Computed values

Q: What does HISS give for Mo2Si [I4/mcm]?
A: The volume of the conventional unit cell (12 atoms) is 168.7 Å³.

Task: estimate the r2SCAN result for Al$_{9}$Ir$_{2}$ [P2$_{1}$/c].
Answer: cell volume (Z = 2) 354.6 Å³ and volume per atom 16.12 Å³

Task: estimate the r2SCAN result for Bi$_{2}$Sb$_{3}$As$_{3}$O$_{12}$ [P$\bar{1}$].
Answer: volume of the conventional unit cell (40 atoms) 676.4 Å³

Task: estimate the r2SCAN result for Y3N2S [P-3m1].
Answer: cell volume V (Z = 1) 100.0 Å³

Q: What does PET-OMat-S (machine-learned potential) give for InScN$_{2}$ [Pmmn]?
A: The conventional cell volume (8 atoms) is 98.22 Å³.

Task: estimate the MACE-MPA-0 (machine-learned potential) result for AgFe$_{3}$ [Pm$\bar{3}$m].
Answer: cell volume (Z = 1) 53.86 Å³

Q: What does r2SCAN give for Y$_{4}$O$_{4}$TeF$_{2}$ [I4/mmm]?
A: The volume of the conventional unit cell (Z = 2) is 351.1 Å³ and the volume per atom is 15.96 Å³.

Q: What does PBEsol give for Al$_{3}$InN$_{4}$ [Amm2]?
A: The unit cell volume is 186.3 Å³ and the number of formula units Z is 2.

Q: What does r2SCAN give for YInO3 [P63/mmc]?
A: The cell volume is 141.9 Å³, the number of atoms in the cell is 10 and the volume per atom is 14.19 Å³.

Task: estimate the MACE-MPA-0 (machine-learned potential) result for NbTiBa$_{2}$O$_{6}$ [P4/mmm].
Answer: unit cell volume 137.9 Å³ and number of atoms in the cell 10

Task: estimate the PET-MAD-S 1.6 (machine-learned potential) result for ZnHg$_{2}$Se$_{3}$ [P3m1].
Answer: unit-cell volume 163.8 Å³ and number of atoms in the cell 6

Q: What does r2SCAN give for NiFe$_{4}$ [R$\bar{3}$m]?
A: The conventional cell volume (hexagonal axes, Z = 3) is 174.3 Å³ and the volume per atom is 11.62 Å³.

Task: estimate the r2SCAN result for Ga$_{3}$InAu$_{4}$Hf$_{4}$ [P$\bar{4}$3m].
Answer: cell volume 247.4 Å³, number of atoms in the cell 12 and volume per atom 20.62 Å³

Q: What does r2SCAN give for Pt$_{6}$IrFe [I4/mmm]?
A: The unit cell volume (16 atoms) is 238.0 Å³.

Task: estimate the r2SCAN result for Mn$_{2}$CaAsN [Cmcm].
Answer: volume of the unit cell (20 atoms) 318.6 Å³

Task: estimate the HSE06 result for Rb$_{6}$H$_{4}$IBr [C2/m].
Answer: unit-cell volume 813.1 Å³ and number of atoms in the cell 24